Simulation summary

PBEsol predicts that Zr$_2$Sn (I4/mmm) has a unit-cell volume of 265.5 Å³ and a number of formula units Z of 4.
HISS predicts that ZrGa12 (Fm-3m) has a cell volume (Z = 4) of 1142 Å³.
r2SCAN gives aluminum tetraoxycarbide (Cmc2$_1$) a unit cell volume (36 atoms) of 446.4 Å³.
r2SCAN+rVV10 predicts that rock-salt dysprosium antimonide has a unit cell volume of 234.2 Å³, a number of formula units Z of 4 and a volume per atom of 29.27 Å³.
GFN1-xTB (tight binding) predicts that In$_3$AlNP$_3$ (Cm) has a conventional cell volume of 358.1 Å³ and a number of atoms in the cell of 16.
HSE12s predicts that Mg6Pd2AlGa (Pmm2) has a unit cell volume (10 atoms) of 192.4 Å³.
Stillinger-Weber (force field) predicts that Hg7ZnSe3Te5 (R3m) has a unit-cell volume (hexagonal axes) of 1481 Å³ and a number of atoms in the cell of 48.
r2SCAN gives Zr$_2$PdSb$_3$ (P$\bar{4}$m2) a volume of the conventional unit cell of 135.3 Å³ and a number of formula units Z of 1.
r2SCAN+rVV10 predicts that mercury indium sulfide (I$\bar{4}$) has a cell volume of 356.3 Å³ and a number of atoms in the cell of 14.
rigid-ion Morse (force field) predicts that MgZn$_5$O$_6$ (R3) has a unit cell volume (hexagonal axes, Z = 3) of 421.2 Å³ and a volume per atom of 11.70 Å³.
PET-OMat-S (machine-learned potential) gives PdCu$_5$Sn$_2$ (Pmm2) a volume of the conventional unit cell of 118.3 Å³ and a number of atoms in the cell of 8.
r2SCAN+rVV10 gives NiRh$_2$Sb$_3$ (P2$_1$/m) a unit cell volume of 1292 Å³, a number of atoms in the cell of 72 and a volume per atom of 17.94 Å³.
PBEsol predicts that NaCl-type indium monotelluride has a unit cell volume of 233.9 Å³, a number of formula units Z of 4 and a volume per atom of 29.23 Å³.
r2SCAN gives W$_2$Al$_3$C$_5$ (R$\bar{3}$m) a unit-cell volume (hexagonal axes) of 300.4 Å³, a number of formula units Z of 3 and a volume per atom of 10.01 Å³.
r2SCAN predicts that Tb$_2$Fe$_3$Si$_5$ (P4/mnc) has a unit cell volume of 586.0 Å³ and a number of atoms in the cell of 40.
r2SCAN+rVV10 predicts that ZrSe$_2$S (P2$_1$/m) has a cell volume V of 184.0 Å³, a number of formula units Z of 2 and a volume per atom of 23.00 Å³.
PBEsol gives Cd2HgSe3 (Imm2) a cell volume V of 342.0 Å³ and a number of formula units Z of 2.
r2SCAN predicts that Ni4Pd4Cu (I4/mmm) has a volume of the conventional unit cell of 229.3 Å³ and a number of formula units Z of 2.
MACE-MPA-0 (machine-learned potential) predicts that GaLu$_3$O$_6$ (Cm) has a cell volume V of 272.0 Å³, a number of atoms in the cell of 20 and a volume per atom of 13.60 Å³.
PBEsol predicts that AlBP$_2$ (P$\bar{4}$m2) has a volume of the conventional unit cell (Z = 1) of 62.94 Å³.
r2SCAN gives CeCuGeH (P-3m1) a cell volume (Z = 2) of 123.7 Å³.
PBEsol predicts that SiSn (P63mc) has a volume of the unit cell of 215.3 Å³, a number of formula units Z of 4 and a volume per atom of 26.92 Å³.
PBEsol predicts that RhPt$_3$ (Fmmm) has a cell volume (Z = 4) of 234.3 Å³.
MEAM (force field) gives MnFe$_2$Co (P3m1) a cell volume V of 46.70 Å³ and a number of atoms in the cell of 4.
PBEsol gives MoIrSi (P$\bar{6}$2m) a unit cell volume of 126.5 Å³ and a number of formula units Z of 3.
PBEsol gives Cd$_6$S$_5$Te (C2) a volume of the unit cell of 625.8 Å³ and a number of atoms in the cell of 24.
WC predicts that copper has a unit-cell volume of 45.44 Å³ and a number of atoms in the cell of 4.
r2SCAN predicts that Mg$_2$Ti$_5$N$_4$ (P$\bar{3}$m1) has a unit cell volume (11 atoms) of 135.2 Å³.
HSE06 predicts that Ta3Nb2Zn (P4/mmm) has a unit-cell volume (Z = 1) of 104.2 Å³ and a volume per atom of 17.37 Å³.
PBEsol gives ScCuS$_2$ (P$\bar{4}$2$_1$m) a volume of the unit cell (8 atoms) of 136.5 Å³.
LDA predicts that bismuth telluride (C2/m) has a conventional cell volume (10 atoms) of 329.4 Å³.
r2SCAN predicts that Ba1 Hf1 O9 Si3 (P6̄c2) has a cell volume V (28 atoms) of 398.2 Å³.